Simulation summary

Compound  Symmetry  Functional  Unit cell volume [Å³]  Number of formula units Z
In2GaTe2Se  Imm2  PET-OMAD-S (machine-learned potential)  312.4  2